formula	space group	case	functional	result
Cu2GaAlSe4	I-4	-	AMSET without the carriers' screening of phonons (r²SCAN's bands fitted to HSE06's, with spin-orbit coupling)	AMSET-calculated electron mobility μe at 600 K 263 cm²/Vs; peak n-type thermoelectric power factor S²σ at 600 K from AMSET 7.2 μW/(cm K²); S (AMSET, ne = 10¹⁹ cm⁻³, T = 600 K) -164 μV K⁻¹; peak n-type ZT at 600 K with an assumed lattice thermal conductivity 0.34; second-best-axis μn at 600 K computed with AMSET 256 cm²/Vs; electron POP scattering rate at 600 K (undoped crystal) 37.5 per ps
SrGeVO5	C2/c	-	hybrid DFT (HSE06)	electronic contribution to the dielectric constant 4.34; refractive index 2.08; optical anisotropy Δn 0.322; below-bandgap Fresnel reflectance 0.123; electronic contribution to the polarizability 12.6 Å³ per formula unit
Ag2SiS3	Cc	-2% uniaxial strain along [010]	DFT (r2SCAN)	longest center-to-vertex distance in the Ag coordination polyhedron 2.630 angstrom; average lateral strain 0.858 %
PtGeSe	Pca21	-	DFT (r2SCAN)	square root of the 1D mean-square displacement of Ge at 0 K 3.6 pm; square root of the 1D mean-square displacement of Ge at room temperature 6.5 pm; square root of the 1D mean-square displacement of Se at 0 K 3.5 pm; square root of the 1D mean-square displacement of Se at room temperature 6.3 pm; square root of the 1D mean-square displacement of Pt at 0 K 2.7 pm; square root of the 1D mean-square displacement of Pt at room temperature 5.8 pm
wurtzite-derived BeSiN2	-	at 10 GPa	DFT (PBEsol)	wavenumber of the lowest-lying optical phonon at the Brillouin zone centre (negative if imaginary) 287.0 cm-1; mean electronic dielectric constant ε∞ 4.573; orientationally averaged refractive index in the long-wavelength limit 2.139
Bi2CuO7S	C2/c	-	r²SCAN shifted to the HSE06 gap	refractive index n (λ → ∞) 1.97; electronic contribution to the dielectric constant 3.88; n(589 nm) 2.01; optical birefringence (λ → ∞) 0.173; birefringence value (Δn) at λ = 589 nm 0.210; Abbe number 29
Zn5SeS4	P3m1	T = 600 K	DFT (r2SCAN)	lattice thermal conductivity 8.2 W m-1 K-1; isotopically pure lattice thermal conductivity 8.4 W m-1 K-1; κL at 100 nm grain size 4.0 W m-1 K-1; lattice thermal diffusivity αL 4.1 mm²/s; heat capacity at constant volume (Cv) 2.00 MJ/(m³ K); anharmonic phonon linewidth as a percentage of phonon frequency (weighted by heat capacity) 4.1
YCuF5	C2/c	-	r²SCAN+U	computed electronic band gap 3.26 eV